First-principles data

Formula & Space group & Case & Method & Remark & Result \\
\hline
Cd4HgZnTe6 & P3m1 & +1% uniaxial strain along [0001] & DFT-PBEsol & - & energy relative to the unstrained cell 0.555 meV/atom; uniaxial stress, positive in tension 0.601 GPa \\
Ge2As2Te5 & P-3m1 & +0.5% uniaxial strain along [0001] & r2SCAN+rVV10 & - & energy relative to the unstrained cell 0.056 meV/atom; uniaxial stress, positive in tension 0.179 GPa \\
FrCsAt2 & P4/mmm & +1.6% biaxial strain in the (001) plane, other dimensions held & r2SCAN+rVV10+SOC & - & energy relative to the unstrained cell 2.443 meV/atom; mean in-plane stress, positive in tension 0.458 GPa \\
VPd3 & Fmmm & -1% biaxial strain in the (001) plane & PET-OMat-S (machine-learned potential) & - & energy relative to the unstrained cell 2.286 meV/atom; mean in-plane stress, positive in tension -2.551 GPa \\
InAl2N3 & I-4m2 & +1% biaxial strain in the (001) plane & MACE-MPA-0 (machine-learned potential) & - & energy relative to the unstrained cell 1.493 meV/atom; mean in-plane stress, positive in tension 1.932 GPa \\
Y2ScPt6Pd3 & C2/m & +1.5% biaxial strain in the (010) plane & PET-MAD-S 1.6 (machine-learned potential) & - & energy relative to the unstrained cell 5.428 meV/atom; mean in-plane stress, positive in tension 3.448 GPa \\
ordered MgS0.5Se0.5 & P-4m2 & -2.4% uniaxial strain along [001] & DFT (LDA) & - & energy relative to the unstrained cell 1.015 meV/atom; uniaxial stress, positive in tension -0.535 GPa \\
ZnAl2Se4 & P-42m & +1.5% uniaxial strain along [110], other dimensions held & r2SCAN+rVV10 & - & energy relative to the unstrained cell 1.806 meV/atom; uniaxial stress, positive in tension 1.614 GPa \\
Y3ZnGa2 & I4/mmm & +1.5% biaxial strain in the (001) plane & SevenNet-0 (machine-learned potential) & - & energy relative to the unstrained cell 2.174 meV/atom; mean in-plane stress, positive in tension 1.009 GPa \\
Cu2SnTe3 & Imm2 & +0.8% biaxial strain in the (001) plane & HSE12s & - & energy relative to the unstrained cell 0.704 meV/atom; mean in-plane stress, positive in tension 0.482 GPa \\
GaB2P3 & P3m1 & +1.6% biaxial strain in the (0001) plane & DFT (LDA) & - & energy relative to the unstrained cell 6.064 meV/atom; mean in-plane stress, positive in tension 4.382 GPa \\
Al2NP & R3m & -0.8% biaxial strain in the (10-10) plane & PBEsol+D3 & - & energy relative to the unstrained cell 1.258 meV/atom; mean in-plane stress, positive in tension -1.768 GPa \\
Cd3Zn2Se3STe & Cm & -1% uniaxial strain along [010] & Stillinger-Weber (force field) & - & energy relative to the unstrained cell 0.713 meV/atom; uniaxial stress, positive in tension -0.869 GPa \\
Co3Pd4Ni & Pmm2 & -1% uniaxial strain along [010] & PET-OMat-S (machine-learned potential) & - & energy relative to the unstrained cell 0.880 meV/atom; uniaxial stress, positive in tension -2.148 GPa \\
Ga2BPAs2 & Imm2 & +2% biaxial strain in the (001) plane & DFT-PBEsol & - & energy relative to the unstrained cell 6.696 meV/atom; mean in-plane stress, positive in tension 3.027 GPa \\
antiperovskite Ba3SnO & - & +3% biaxial strain in the (001) plane & DFT-PBEsol & - & energy relative to the unstrained cell 13.65 meV/atom; mean in-plane stress, positive in tension 2.216 GPa \\
rhombohedral BaBiO3 & R-3 & +3.38% shear strain between [1-100] and [0001] & PET-OMAD-S (machine-learned potential) & doubtful: the cells may differ in a second way, such as a distortion that only some of them made, so their differences needn't come from the stated change & energy relative to the unstrained cell 1.559 meV/atom; shear stress 1.440 GPa \\
Fr2AgAsCl6 & Fm-3m & +1.2% biaxial strain in the (001) plane & r2SCAN+rVV10 & - & energy relative to the unstrained cell 1.363 meV/atom; mean in-plane stress, positive in tension 0.619 GPa \\
Mg2V2O7 & P-1 & -3% biaxial strain in the (010) plane & PET-MAD-S 1.6 (machine-learned potential) & - & energy relative to the unstrained cell 12.04 meV/atom; mean in-plane stress, positive in tension -5.329 GPa \\
Hg2ZnSeTe2 & Imm2 & -3.6% uniaxial strain along [100], other dimensions held & PET-OMAD-S (machine-learned potential) & - & energy relative to the unstrained cell 8.849 meV/atom; uniaxial stress, positive in tension -2.674 GPa \\
monoclinic AlNbO4 & - & +1.6% uniaxial strain along [010], other dimensions held & DFT-r2SCAN & - & energy relative to the unstrained cell 2.977 meV/atom; uniaxial stress, positive in tension 5.436 GPa \\
FeGa2Si & P63/mmc & -3.6% biaxial strain in the (0001) plane, other dimensions held & PET-OMat-S (machine-learned potential) & - & energy relative to the unstrained cell 44.43 meV/atom; mean in-plane stress, positive in tension -15.88 GPa \\
BaMgCu & P4/nmm & -1% biaxial strain in the (001) plane & PET-OMAD-S (machine-learned potential) & - & energy relative to the unstrained cell 0.812 meV/atom; mean in-plane stress, positive in tension -0.484 GPa \\
Cs4CrGeBr12 & R-3m & +3% uniaxial strain along [0001] & CHGNet 0.3.0 (machine-learned potential) & - & energy relative to the unstrained cell 0.960 meV/atom; uniaxial stress, positive in tension 0.275 GPa \\
YInO3 & Pnma & -1.6% biaxial strain in the (010) plane & DFT-PBEsol & - & energy relative to the unstrained cell 4.959 meV/atom; mean in-plane stress, positive in tension -3.877 GPa \\
V2Al & Cmcm & +1% biaxial strain in the (010) plane & PET-MAD-S 1.6 (machine-learned potential) & - & energy relative to the unstrained cell 1.191 meV/atom; mean in-plane stress, positive in tension 1.348 GPa \\
ordered Ga0.5Al0.5N & Pmmn & +1.5% shear strain between [010] and [001] & OFR2 & - & energy relative to the unstrained cell 1.617 meV/atom; shear stress 3.887 GPa \\
4H-Ge & - & +3.6% biaxial strain in the (11-20) plane & SCAN & - & energy relative to the unstrained cell 28.04 meV/atom; mean in-plane stress, positive in tension 5.291 GPa \\
CsRbCd2P2 & P4mm & -1.6% biaxial strain in the (001) plane & DFT (LDA) & - & energy relative to the unstrained cell 3.243 meV/atom; mean in-plane stress, positive in tension -1.195 GPa \\
ordered In0.4Al0.6N & R3m & +1% biaxial strain in the (0001) plane & DFT-PBEsol & - & energy relative to the unstrained cell 2.692 meV/atom; mean in-plane stress, positive in tension 3.430 GPa \\
PbSiGe6 & I-4 & -1.5% biaxial strain in the (110) plane & PET-MAD-S 1.6 (machine-learned potential) & - & energy relative to the unstrained cell 4.131 meV/atom; mean in-plane stress, positive in tension -1.830 GPa \\
BaSrSn2N4 & I-4 & -0.5% uniaxial strain along [110] & r2SCAN+rVV10 & - & energy relative to the unstrained cell 0.051 meV/atom; uniaxial stress, positive in tension -0.183 GPa \\